Within r²SCAN, rhombohedral SrPtZn2 (No. 166) is found to have a spectral reflectance R(λ) at 450 nm of 47 %, a spectral reflectance R(λ) at 550 nm of 61 %, a spectral reflectance R(λ) at 633 nm of 65 % and a spectral reflectance R(λ) at 650 nm of 66 %. tetragonal Ce2MgNi2 (No. 127) was studied in r²SCAN, where its spectral reflectance R(λ) at 450 nm equals 54 %, its spectral reflectance R(λ) at 550 nm equals 54 %, its spectral reflectance R(λ) at 633 nm equals 56 % and its spectral reflectance R(λ) at 650 nm equals 56 %. tetragonal RaNb5O8 (No. 83) was studied in r²SCAN, where its spectral reflectance R(λ) at 450 nm equals 37 %, its spectral reflectance R(λ) at 550 nm equals 38 %, its spectral reflectance R(λ) at 633 nm equals 39 % and its spectral reflectance R(λ) at 650 nm equals 38 %. Within r²SCAN, Y6SbS5 (C2/m) is found to have a spectral reflectance R(λ) at 450 nm of 16 %, a spectral reflectance R(λ) at 550 nm of 30 %, a spectral reflectance R(λ) at 633 nm of 61 % and a spectral reflectance R(λ) at 650 nm of 65 %. orthorhombic Ba8PdAu2N (No. 65) was studied in r²SCAN, where its spectral reflectance R(λ) at 450 nm equals 32 %, its spectral reflectance R(λ) at 550 nm equals 42 %, its spectral reflectance R(λ) at 633 nm equals 49 % and its spectral reflectance R(λ) at 650 nm equals 50 %. Within r²SCAN, cubic Ta3V3C (No. 227) is found to have a spectral reflectance R(λ) at 450 nm of 55 %, a spectral reflectance R(λ) at 550 nm of 60 %, a spectral reflectance R(λ) at 633 nm of 60 % and a spectral reflectance R(λ) at 650 nm of 60 %. tetragonal YRu4Si2 (No. 136) was studied in r²SCAN, where its spectral reflectance R(λ) at 450 nm equals 58 %, its spectral reflectance R(λ) at 550 nm equals 60 %, its spectral reflectance R(λ) at 633 nm equals 61 % and its spectral reflectance R(λ) at 650 nm equals 60 %. Within r²SCAN, tetragonal NiPdGaAl (No. 99) is found to have a spectral reflectance R(λ) at 450 nm of 40 %, a spectral reflectance R(λ) at 550 nm of 36 %, a spectral reflectance R(λ) at 633 nm of 43 % and a spectral reflectance R(λ) at 650 nm of 46 %. Within r²SCAN, Sr2PdPt4Si3 (P-4m2) is found to have a spectral reflectance R(λ) at 450 nm of 52 %, a spectral reflectance R(λ) at 550 nm of 52 %, a spectral reflectance R(λ) at 633 nm of 55 % and a spectral reflectance R(λ) at 650 nm of 56 %. monoclinic Ag2Au (No. 12) was studied in r²SCAN, where its spectral reflectance R(λ) at 450 nm equals 52 %, its spectral reflectance R(λ) at 550 nm equals 87 %, its spectral reflectance R(λ) at 633 nm equals 90 % and its spectral reflectance R(λ) at 650 nm equals 90 %. rhombohedral NaCd6F12 (No. 148) was studied in r²SCAN, where its spectral reflectance R(λ) at 450 nm equals 1 %, its spectral reflectance R(λ) at 550 nm equals 0.0 %, its spectral reflectance R(λ) at 633 nm equals 3 % and its spectral reflectance R(λ) at 650 nm equals 4 %. tetragonal Ag4Au5Zn (No. 123) was studied in r²SCAN, where its spectral reflectance R(λ) at 450 nm equals 53 %, its spectral reflectance R(λ) at 550 nm equals 81 %, its spectral reflectance R(λ) at 633 nm equals 92 % and its spectral reflectance R(λ) at 650 nm equals 92 %. Within r²SCAN, tetragonal Ni5Zn4 (No. 139) is found to have a spectral reflectance R(λ) at 450 nm of 52 %, a spectral reflectance R(λ) at 550 nm of 59 %, a spectral reflectance R(λ) at 633 nm of 67 % and a spectral reflectance R(λ) at 650 nm of 68 %. Within r²SCAN, cubic ZrIr7 (No. 225) is found to have a spectral reflectance R(λ) at 450 nm of 59 %, a spectral reflectance R(λ) at 550 nm of 69 %, a spectral reflectance R(λ) at 633 nm of 69 % and a spectral reflectance R(λ) at 650 nm of 69 %. Within r²SCAN, monoclinic LaRuH5 (No. 11) is found to have a spectral reflectance R(λ) at 450 nm of 31 %, a spectral reflectance R(λ) at 550 nm of 26 %, a spectral reflectance R(λ) at 633 nm of 26 % and a spectral reflectance R(λ) at 650 nm of 26 %. tetragonal TaRuRhGe (No. 119) was studied in r²SCAN, where its spectral reflectance R(λ) at 450 nm equals 54 %, its spectral reflectance R(λ) at 550 nm equals 54 %, its spectral reflectance R(λ) at 633 nm equals 53 % and its spectral reflectance R(λ) at 650 nm equals 54 %. Ta2NbWB4 (Amm2) was studied in r²SCAN, where its spectral reflectance R(λ) at 450 nm equals 46 %, its spectral reflectance R(λ) at 550 nm equals 55 %, its spectral reflectance R(λ) at 633 nm equals 57 % and its spectral reflectance R(λ) at 650 nm equals 57 %. monoclinic Zr5Ni (No. 8) was studied in r²SCAN, where its spectral reflectance R(λ) at 450 nm equals 55 %, its spectral reflectance R(λ) at 550 nm equals 58 %, its spectral reflectance R(λ) at 633 nm equals 60 % and its spectral reflectance R(λ) at 650 nm equals 61 %. Sr3Au9Ga2 (Immm) was studied in r²SCAN, where its spectral reflectance R(λ) at 450 nm equals 58 %, its spectral reflectance R(λ) at 550 nm equals 64 %, its spectral reflectance R(λ) at 633 nm equals 64 % and its spectral reflectance R(λ) at 650 nm equals 65 %. LaY2Ag2 (Cmcm) was studied in r²SCAN, where its spectral reflectance R(λ) at 450 nm equals 50 %, its spectral reflectance R(λ) at 550 nm equals 51 %, its spectral reflectance R(λ) at 633 nm equals 56 % and its spectral reflectance R(λ) at 650 nm equals 56 %. monoclinic Sr2PdAl2 (No. 15) was studied in r²SCAN, where its spectral reflectance R(λ) at 450 nm equals 48 %, its spectral reflectance R(λ) at 550 nm equals 57 %, its spectral reflectance R(λ) at 633 nm equals 56 % and its spectral reflectance R(λ) at 650 nm equals 56 %. tetragonal Nd2BiN (No. 129) was studied in r2SCAN+rVV10, where its spectral reflectance R(λ) at 450 nm equals 39 %, its spectral reflectance R(λ) at 550 nm equals 39 %, its spectral reflectance R(λ) at 633 nm equals 37 % and its spectral reflectance R(λ) at 650 nm equals 36 %. Within r²SCAN, orthorhombic BaCa2IrO5 (No. 71) is found to have a spectral reflectance R(λ) at 450 nm of 14 %, a spectral reflectance R(λ) at 550 nm of 11 %, a spectral reflectance R(λ) at 633 nm of 25 % and a spectral reflectance R(λ) at 650 nm of 30 %. Within r²SCAN, ZrIrPdGa (F-43m) is found to have a spectral reflectance R(λ) at 450 nm of 40 %, a spectral reflectance R(λ) at 550 nm of 39 %, a spectral reflectance R(λ) at 633 nm of 45 % and a spectral reflectance R(λ) at 650 nm of 46 %.